Simulation summary

## C3H3O3N2Br [P21/m]
r²SCAN+rVV10 shifted to the HSE06 gap results
n (E ∥ b, λ = 589 nm): 1.51
n at 589 nm along the indicatrix axis 19° from the crystallographic c axis: 1.94
refractive index at 589 nm for light polarized at 35° to a: 2.02

## CaGa2Se2S2 [Cccm]
r²SCAN shifted to the HSE06 gap results
a-axis refractive index at 589 nm: 2.62
n (E ∥ b, λ = 589 nm): 2.48
c-axis refractive index at 589 nm: 2.34

## LiBaScF<sub>6</sub> (lithium barium scandium fluoride) [P-31c, No. 163]
r²SCAN shifted to the HSE06 gap results
index of refraction at 589 nm for light polarized perpendicular to the c-axis: 1.46
c-axis refractive index at 589 nm: 1.47

## Na<sub>4</sub>MgTeO<sub>6</sub> [C2, No. 5]
r²SCAN shifted to the HSE06 gap results
refractive index at 589 nm approximately along c*: 1.71
n (E ∥ b, λ = 589 nm): 1.72
refractive index at 589 nm for light polarized at 3° to a: 1.72

## RbNp<sub>2</sub>Cl<sub>6</sub> (rubidium neptunium chloride) [P-1, No. 2]
r²SCAN+rVV10 shifted to the HSE06 gap results
refractive index n at 13° from [010] (λ = 589 nm): 1.81
refractive index at 589 nm for light polarized at 35° to a: 1.89
n at 589 nm along the indicatrix axis 10° from the crystallographic c axis: 2.12

## WOF<sub>3</sub> [P2<sub>1</sub>2<sub>1</sub>2<sub>1</sub>, No. 19]
r²SCAN+U shifted to the HSE06 gap results
a-axis refractive index at 589 nm: 2.06
n (E ∥ b, λ = 589 nm): 2.54
c-axis refractive index at 589 nm: 2.15

## Fr<sub>2</sub>NbSCl<sub>5</sub> [I4mm, No. 107]
r²SCAN+rVV10 shifted to the HSE06 gap results
index of refraction at 589 nm for light polarized perpendicular to the c-axis: 1.96
c-axis refractive index at 589 nm: 2.19

## NaLuMo2O8 [I-4]
r²SCAN shifted to the HSE06 gap results
index of refraction at 589 nm for light polarized perpendicular to the c-axis: 2.22
c-axis refractive index at 589 nm: 2.13

## orthorhombic Sb2Se3 [Pnma]
r²SCAN+rVV10 shifted to the HSE06 gap results
a-axis refractive index at 589 nm: 3.78
n (E ∥ b, λ = 589 nm): 3.92
c-axis refractive index at 589 nm: 3.70
experimental value: refractive index 4.939 (at 800 nm, crystalline state, ellipsometry), refractive index 4.05 (at 1550 nm, crystalline state, ellipsometry)

## MnN<sub>2</sub>F<sub>4</sub> [C2/m, No. 12]
r²SCAN+U+rVV10 shifted to the HSE06 gap results
n at 589 nm along the indicatrix axis 54° from the crystallographic c axis: 1.54
n (E ∥ b, λ = 589 nm): 1.61
refractive index at 589 nm for light polarized at 20° to a: 1.77

## K<sub>2</sub>YPuTe<sub>4</sub> (potassium yttrium plutonium telluride) [P2/m, No. 10]
r²SCAN+rVV10 shifted to the HSE06 gap results
refractive index at 589 nm approximately along c*: 2.42
n (E ∥ b, λ = 589 nm): 2.71
refractive index at 589 nm for light polarized at 4° to a: 2.75

## Rh2O3 [R-3c]
r²SCAN shifted to the HSE06 gap results
index of refraction at 589 nm for light polarized perpendicular to the c-axis: 3.56
c-axis refractive index at 589 nm: 3.72

## rhombohedral BaBiO<sub>3</sub>
r²SCAN shifted to the HSE06 gap results
index of refraction at 589 nm for light polarized perpendicular to the c-axis: 1.89
c-axis refractive index at 589 nm: 2.13

## CuGaAlO<sub>4</sub> (copper gallium aluminum oxide) [P4<sub>1</sub>22, No. 91]
r²SCAN shifted to the HSE06 gap results
index of refraction at 589 nm for light polarized perpendicular to the c-axis: 1.96
c-axis refractive index at 589 nm: 1.80

## K2USnTe4 [P2/m]
r²SCAN+rVV10 shifted to the HSE06 gap results
refractive index at 589 nm normal to the ab plane: 2.73
n (E ∥ b, λ = 589 nm): 3.37
a-axis refractive index at 589 nm: 3.28

## AgCoSe<sub>2</sub> (silver cobalt selenide) [R3m, No. 160]
r²SCAN shifted to the HSE06 gap results
index of refraction at 589 nm for light polarized perpendicular to the c-axis: 4.60
c-axis refractive index at 589 nm: 3.34

## LiEuP<sub>3</sub>O<sub>9</sub> [P-1, No. 2]
r²SCAN shifted to the HSE06 gap results
refractive index at 589 nm for light polarized at 30° to a: 1.60
n at 589 nm along the indicatrix axis 43° from the crystallographic c axis: 1.62
refractive index n at 45° from [010] (λ = 589 nm): 1.64

## Li<sub>3</sub>SbS<sub>4</sub> [Pmn2<sub>1</sub>, No. 31]
r²SCAN shifted to the HSE06 gap results
a-axis refractive index at 589 nm: 2.17
n (E ∥ b, λ = 589 nm): 2.19
c-axis refractive index at 589 nm: 2.20

## C<sub>10</sub>H<sub>6</sub>Br<sub>6</sub>HgN<sub>2</sub> [C2/m, No. 12]
r²SCAN+rVV10 shifted to the HSE06 gap results
n at 589 nm along the indicatrix axis 8° from the crystallographic c axis: 1.82
principal refractive index at 589 nm (axis close to the bc-plane normal): 2.05
n (E ∥ b, λ = 589 nm): 2.09

## Ca2NbN3 [C2/c]
r²SCAN shifted to the HSE06 gap results
n (E ∥ b, λ = 589 nm): 2.69
refractive index along a* (λ = 589 nm): 2.85
c-axis refractive index at 589 nm: 3.80

## C<sub>22</sub>H<sub>18</sub>CuN<sub>2</sub>O<sub>18</sub>Yb<sub>2</sub> [P-1, No. 2]
r²SCAN+rVV10 shifted to the HSE06 gap results
n at 589 nm along the indicatrix axis 39° from the crystallographic c axis: 1.55
refractive index n at 25° from [010] (λ = 589 nm): 1.66
n at 589 nm along the indicatrix axis 53° from the crystallographic c axis: 1.80

## Cs4PoS [P4/mmm]
r²SCAN shifted to the HSE06 gap with spin–orbit coupling results
index of refraction at 589 nm for light polarized perpendicular to the c-axis: 2.15
c-axis refractive index at 589 nm: 2.24

## C19H16FN3O [P-1]
r²SCAN+rVV10 shifted to the HSE06 gap results
refractive index n at 14° from [010] (λ = 589 nm): 1.58
refractive index at 589 nm for light polarized at 29° to a: 1.90
n at 589 nm along the indicatrix axis 29° from the crystallographic c axis: 2.36

## Li<sub>2</sub>S<sub>2</sub> (lithium sulfide) [P4<sub>2</sub>/mnm, No. 136]
r²SCAN shifted to the HSE06 gap results
index of refraction at 589 nm for light polarized perpendicular to the c-axis: 2.00
c-axis refractive index at 589 nm: 1.84